Computed values

VGeP in P4/nmm, with the lattice vectors of TaGeP by PBEsol+DMFT -> electronic heat capacity coefficient γ 3.960 mJ/(mol K²)
Co4V2Si3Ge in Amm2 by PBEsol+DMFT -> electronic heat capacity coefficient γ 44.52 mJ/(mol K²)
MoV2 in Fd-3m by PBEsol+DMFT -> electronic heat capacity coefficient γ 4.830 mJ/(mol K²)
W6PdIr in Pm-3 by PBEsol+DMFT -> electronic heat capacity coefficient γ 23.008 mJ/(mol K²)
FeSi-type CoSi by PBEsol+DMFT -> electronic heat capacity coefficient γ 0.964 mJ/(mol K²); vs measured: Sommerfeld coefficient = 1.1 mJ/(mol K²) (B20)
Ti2Co, film, in (001) orientation,, approximately 10 Å thick, {100} in cubic notation by PBEsol+DMFT -> electronic heat capacity coefficient γ 12.396 mJ/(mol K²)
Nb2Zn in I4/mcm by PBEsol+DMFT -> electronic heat capacity coefficient γ 6.411 mJ/(mol K²)
Nd2Ru2Al in Immm, at 5 GPa by PBEsol+DMFT -> electronic heat capacity coefficient γ 8.645 mJ/(mol K²)
MoPdNi4 in F-43m by PBEsol+DMFT -> electronic heat capacity coefficient γ 15.072 mJ/(mol K²)
ordered Sc2Zr0.5Ti0.5O in P-6m2, superlattice with 1/1 periodicity by PBEsol+DMFT (remark: doubtful: the k-mesh, or the interpolation on it, may be too coarse) -> electronic heat capacity coefficient γ 10.828 mJ/(mol K²)
Y3Ni2Au in P4/mmm, with the lattice vectors of Y3Ni2Cu by PBEsol+DMFT -> electronic heat capacity coefficient γ 10.812 mJ/(mol K²)
Co4Fe in R-3m by PBEsol+DMFT -> electronic heat capacity coefficient γ 55.85 mJ/(mol K²)
NiAgSe3 in C2/m by PBEsol+DMFT -> electronic heat capacity coefficient γ 5.370 mJ/(mol K²)
TiS in P63/mmc by PBEsol+DMFT -> electronic heat capacity coefficient γ 4.752 mJ/(mol K²)
Pd3Se4 in Fd-3m, with the lattice vectors of Mn3Se4 by PBEsol+DMFT -> electronic heat capacity coefficient γ 9.177 mJ/(mol K²)
FeAl2Cd4 in C2/m by PBEsol+DMFT -> electronic heat capacity coefficient γ 20.517 mJ/(mol K²)
ZrTaVMoS8 in Pmm2 by PBEsol+DMFT -> electronic heat capacity coefficient γ 41.14 mJ/(mol K²)
Co4Ni in Immm, +2.4% biaxial strain in the (100) plane by PBEsol+DMFT -> electronic heat capacity coefficient γ 93.15 mJ/(mol K²)
IrCo in Fddd by PBEsol+DMFT -> electronic heat capacity coefficient γ 11.328 mJ/(mol K²)
Nb3VO6 in P6322 by PBEsol+DMFT -> electronic heat capacity coefficient γ 23.78 mJ/(mol K²)
WFe3 in Pm-3m by PBEsol+DMFT -> electronic heat capacity coefficient γ 28.452 mJ/(mol K²)
Ni7Al in I4/mmm, -1.5% (100) biaxial strain by PBEsol+DMFT -> electronic heat capacity coefficient γ 76.848 mJ/(mol K²)
Sn2VS3Se3 in P3m1, at 1 GPa by PBEsol+DMFT -> electronic heat capacity coefficient γ 63.324 mJ/(mol K²)
MoMn2Al in Fm-3m, -4.5% biaxial strain in the (001) plane, other dimensions held by PBEsol+DMFT -> electronic heat capacity coefficient γ 23.520 mJ/(mol K²)